When a (101̄1)-oriented vacancy-ordered layered perovskite Cs₃Bi₂Br₉ surface (terminated by half a plane of Br, with CsBr beneath) is calculated with r2SCAN+rVV10, the tensile surface stress averaged over directions is 0.1 N/m.
When a (112)-oriented orthorhombic B4 Fe2 Mn1 surface [Immm, no. 71] (B-terminated, with FeB beneath) is calculated with r²SCAN, the tensile surface stress averaged over directions is 3.9 N/m.
When a (110)-oriented cubic Cr4 In1 Mn1 S8 surface [F4̄3m, no. 216] (terminated by half a plane of S, with Cr, half a plane of S and MnInCr₂S₄ beneath) is calculated with r²SCAN, the tensile surface stress averaged over directions is 0.9 N/m.
We ran r²SCAN on the (101) surface of ZrGa [I41/amd] (ending in Zr over Ga and Zr) and found that its tensile surface stress averaged over directions is 1.1 N/m.
We ran r²SCAN on a (101̄0)-oriented hexagonal Ni1 Pt3 surface [P6₃/mmc, no. 194] (terminated by 2 Pt, with NiPt beneath) and found that its tensile surface stress averaged over directions is 1.9 N/m.
We ran r2SCAN+rVV10 on the (001) surface of ZnIn2SnSb4 [I-42m] (ending in half a plane of In over 2 Sb) and found that its tensile surface stress averaged over directions is 0.5 N/m.
When the (103) surface of ThCr2Si2-type SrPd2Sb2 [I4/mmm] (ending in Pd over Sb) is calculated with r²SCAN, the tensile surface stress averaged over directions is 0.3 N/m.
When a (100)-oriented rock-salt HfN surface (HfN-terminated, with HfN beneath) is calculated with r²SCAN, the tensile surface stress averaged over directions is 4.4 N/m.